Formula; Space group; Functional; Mean surface energy of the equilibrium shape [J/m²]; Share of the equilibrium shape on its main form of face [%]; Flatness of the equilibrium shape; Elongation of the equilibrium shape; Sphericity of the equilibrium shape; Formation energy of a 5 nm particle [eV per atom]
CsNb8Si2Te8; P4/m; r²SCAN+rVV10; 0.24; 65; 1; 7.13; 0.64; -0.725
LiVP; P4/nmm; DFT-r2SCAN; 0.90; 57; 3; 1; 0.77; -0.660